DFT results

With r²SCAN, we obtain for CGe2Pu2Tc2 (space group C2/m) a field gradient Vzz (Tc) of -4.00 ×10²¹ V/m², a field gradient's asymmetry (Tc) of 0.36, a quadrupole coupling size (Tc) of 12.5 MHz, a highest NQR line (Tc) of 2.06 MHz, a field gradient Vzz (Ge) of 9.47 ×10²¹ V/m² and a field gradient's asymmetry (Ge) of 0.12.
With r²SCAN+rVV10, we obtain for Ag2Br9CaCs3 (space group P-3m1) a field gradient Vzz (Ag) of -0.56 ×10²¹ V/m², a field gradient's asymmetry (Ag) of 0.00, a field gradient Vzz (Ca) of -0.49 ×10²¹ V/m², a field gradient's asymmetry (Ca) of 0.00, a quadrupole coupling size (Ca) of 0.484 MHz and a highest NQR line (Ca) of 0.104 MHz.
Calculations on Cs4BrCl3 (space group Cmmm) with r²SCAN+rVV10 yield a field gradient Vzz (Br) of 0.28 ×10²¹ V/m², a field gradient's asymmetry (Br) of 0.75, a quadrupole coupling size (Br) of 2.05 MHz and a highest NQR line (Br) of 1.12 MHz.
With r²SCAN, we obtain for BaFeGa2Zn (space group P4/mmm) a field gradient Vzz (Zn) of -10.4 ×10²¹ V/m², a field gradient's asymmetry (Zn) of 0.00, a quadrupole coupling size (Zn) of 30.8 MHz, a highest NQR line (Zn) of 9.23 MHz, a field gradient Vzz (Ga) of -15.5 ×10²¹ V/m² and a field gradient's asymmetry (Ga) of 0.27.
With r²SCAN+rVV10, we obtain for Sr5In2P6 (space group Pbam) a field gradient Vzz (In) of 13.7 ×10²¹ V/m², a field gradient's asymmetry (In) of 0.06, a quadrupole coupling size (In) of 256 MHz and a highest NQR line (In) of 42.7 MHz.
Calculations on Hf4Rh3Zn (space group I4/mmm) with r²SCAN yield a field gradient Vzz (Hf) of -8.03 ×10²¹ V/m², a field gradient's asymmetry (Hf) of 0.37, a quadrupole coupling size (Hf) of 654 MHz, a highest NQR line (Hf) of 138 MHz, a field gradient Vzz (Zn) of -2.49 ×10²¹ V/m² and a field gradient's asymmetry (Zn) of 0.00.
Calculations on Br6CrY (space group C2) with r²SCAN+U+rVV10 yield a field gradient Vzz (Y) of 2.38 ×10²¹ V/m², a field gradient's asymmetry (Y) of 0.33, a field gradient Vzz (Cr) of -0.54 ×10²¹ V/m², a field gradient's asymmetry (Cr) of 0.46, a quadrupole coupling size (Cr) of 1.94 MHz and a highest NQR line (Cr) of 1.00 MHz.
Calculations on calcium pyroniobate (space group C2/m) with r²SCAN yield a field gradient Vzz (Ca) of -1.55 ×10²¹ V/m², a field gradient's asymmetry (Ca) of 0.79, a quadrupole coupling size (Ca) of 1.53 MHz, a highest NQR line (Ca) of 0.305 MHz, a field gradient Vzz (Nb) of 6.30 ×10²¹ V/m² and a field gradient's asymmetry (Nb) of 0.47.
With r²SCAN, we obtain for LaFeCo3B (space group P6/mmm) a field gradient Vzz (B) of -0.31 ×10²¹ V/m², a field gradient's asymmetry (B) of 0.00, a quadrupole coupling size (B) of 0.307 MHz and a highest NQR line (B) of 0.154 MHz.
Calculations on PaRb3Se6Sr2 (space group C2/m) with r²SCAN+rVV10 yield a field gradient Vzz (Sr) of 2.33 ×10²¹ V/m², a field gradient's asymmetry (Sr) of 0.13, a quadrupole coupling size (Sr) of 17.2 MHz, a highest NQR line (Sr) of 2.85 MHz, a field gradient Vzz (Pa) of 3.27 ×10²¹ V/m² and a field gradient's asymmetry (Pa) of 0.05.
With r²SCAN, we obtain for Ca2IrNiSn2 (space group Ibam) a field gradient Vzz (Ca) of -0.81 ×10²¹ V/m², a field gradient's asymmetry (Ca) of 0.61, a quadrupole coupling size (Ca) of 0.796 MHz, a highest NQR line (Ca) of 0.164 MHz and a field gradient Vzz (Ni) of 3.26 ×10²¹ V/m².
With r²SCAN+U+rVV10, we obtain for Cs6FeO5Zn (space group Cm) a field gradient Vzz (Zn) of 20.1 ×10²¹ V/m², a field gradient's asymmetry (Zn) of 0.19, a quadrupole coupling size (Zn) of 59.4 MHz, a highest NQR line (Zn) of 17.7 MHz, a field gradient Vzz (Fe) of 6.72 ×10²¹ V/m² and a field gradient's asymmetry (Fe) of 0.43.
With r²SCAN, we obtain for AlInLa2O6 (space group P21/c) a field gradient Vzz (La) of -12.3 ×10²¹ V/m², a field gradient's asymmetry (La) of 0.24, a quadrupole coupling size (La) of 61.3 MHz, a highest NQR line (La) of 13.1 MHz, a field gradient Vzz (In) of 1.18 ×10²¹ V/m² and a field gradient's asymmetry (In) of 0.74.
With r²SCAN, we obtain for BaPdRhSn2 (space group I-4m2) a field gradient Vzz (Pd) of 3.25 ×10²¹ V/m², a field gradient's asymmetry (Pd) of 0.00, a quadrupole coupling size (Pd) of 51.9 MHz, a highest NQR line (Pd) of 15.6 MHz, a field gradient Vzz (Sn) of 11.4 ×10²¹ V/m² and a field gradient's asymmetry (Sn) of 0.64.
With r²SCAN+U, we obtain for BaMgWF7 (space group P21/c) a field gradient Vzz (Ba) of 5.10 ×10²¹ V/m², a field gradient's asymmetry (Ba) of 0.82, a quadrupole coupling size (Ba) of 29.1 MHz, a highest NQR line (Ba) of 16.1 MHz, a field gradient Vzz (Mg) of -1.05 ×10²¹ V/m² and a field gradient's asymmetry (Mg) of 0.38.
Calculations on BaF10Se2 (space group C2/c) with r²SCAN+rVV10 yield a field gradient Vzz (Ba) of -5.66 ×10²¹ V/m², a field gradient's asymmetry (Ba) of 0.83, a quadrupole coupling size (Ba) of 32.3 MHz, a highest NQR line (Ba) of 17.9 MHz, a field gradient Vzz (Se) of -20.0 ×10²¹ V/m² and a field gradient's asymmetry (Se) of 0.08.